First-principles data

Q: What does r²SCAN give for Li2Pb(OH)6 (P21/c, #14)?
A: The hole mass (along b) is 8.0 m_e, the hole mass (at 2° from a) is 8.2 m_e and the hole mass (at 2° from the normal to the ab plane) is 32 m_e.

Q: What does r²SCAN give for RbNa2SbO4 (I-42m, #121)?
A: The hole mass (in the ab plane) is 5.6 m_e and the hole mass (along c) is 20 m_e.

Q: What does r²SCAN+rVV10 give for Sn4GeTe5 (I4, #79)?
A: The hole mass (in the ab plane) is 0.088 m_e and the hole mass (along c) is 0.19 m_e.

Q: What does r²SCAN+rVV10 give for C18H12ClN2O2Rh (P-1, #2)?
A: The hole mass (at 14° from c) is 11 m_e.

Q: What does r²SCAN+U give for FeSnF4 (P21/c, #14)?
A: The hole mass (at 5° from a) is 4.7 m_e, the hole mass (along b) is 5.0 m_e and the hole mass (at 5° from the normal to the ab plane) is 9.0 m_e.

Q: What does r²SCAN give for SrThN2 (R-3m)?
A: The hole mass (in the ab plane) is 0.83 m_e and the hole mass (along c) is 1.2 m_e.

Q: What does r²SCAN+rVV10 give for CsAtCl6 (R-3m, #166)?
A: The hole mass (in the ab plane) is 1.4 m_e and the hole mass (along c) is 4.9 m_e.

Q: What does r²SCAN give for Na4GaCl5 (C2/m, #12)?
A: The hole mass (at 8° from the normal to the ab plane) is 2.5 m_e, the hole mass (along b) is 2.7 m_e and the hole mass (at 8° from a) is 7.4 m_e.

Q: What does r²SCAN give for K3PaGe2O8 (P-3m1, #164)?
A: The hole mass (in the ab plane) is 14 m_e and the hole mass (along c) is 17 m_e.

Task: estimate the r²SCAN+rVV10 result for Tl2SrTa2O7 (C2/m).
Answer: hole mass (at 2° from the normal to the bc plane) 0.97 m_e, hole mass (along b) 1.1 m_e and hole mass (at 2° from c) 2.1 m_e

Q: What does r²SCAN+rVV10 give for BaSrMnTe3 (Cmcm, #63)?
A: The hole mass (along b) is 1.5 m_e, the hole mass (along a) is 4.0 m_e and the hole mass (along c) is 5.2 m_e.

Q: What does r²SCAN give for CaPr2B10O19 (C2, #5)?
A: The hole mass (at 24° from [101]) is 10 m_e and the hole mass (along b) is 12 m_e.

Task: estimate the r²SCAN result for Ca2MgRhO6 (P21/c, #14).
Answer: hole mass (along b) 3.0 m_e, hole mass (at 7° from the normal to the ab plane) 3.0 m_e and hole mass (at 7° from a) 4.5 m_e

Task: estimate the r²SCAN result for CaGe2O5 (P-1, #2).
Answer: hole mass (at 4° from the normal to the ab plane) 2.0 m_e, hole mass (at 39° from the normal to the ac plane) 4.2 m_e and hole mass (at 32° from a) 7.6 m_e

Task: estimate the r²SCAN result for calcium nitride bromide (R-3m, #166).
Answer: hole mass (in the ab plane) 4.4 m_e and hole mass (along c) 24 m_e

Q: What does r²SCAN+U+rVV10 give for TlBiMn2Cl8 (P-1, #2)?
A: The hole mass (along [110]) is 1.2 m_e, the hole mass (at 16° from [1−1−1]) is 13 m_e and the hole mass (at 15° from [1−11]) is 13 m_e.

Task: estimate the r²SCAN result for Hf2NiPdSn2 (Pm, #6).
Answer: hole mass (along b) 0.57 m_e, hole mass (at 3° from a) 0.81 m_e and hole mass (at 3° from the normal to the ab plane) 3.2 m_e

Task: estimate the r²SCAN result for antimony sulfate (R-3, #148).
Answer: hole mass (in the ab plane) 6.3 m_e and hole mass (along c) 4.9 m_e

Q: What does r²SCAN+U give for CaAgNiF6 (C2/c)?
A: The hole mass (along b) is 2.5 m_e, the hole mass (at 12° from the normal to the ab plane) is 2.6 m_e and the hole mass (at 12° from a) is 3.5 m_e.

Task: estimate the r²SCAN+rVV10 result for Ba11Ta6S26 (P1, #1).
Answer: hole mass (at 26° from a) 0.76 m_e and hole mass (at 4° from [1−10]) 1.1 m_e

Task: estimate the r²SCAN+U result for nickel titanate (P1, #1).
Answer: hole mass (at 6° from [110]) 2.6 m_e and hole mass (along [1−10]) 13 m_e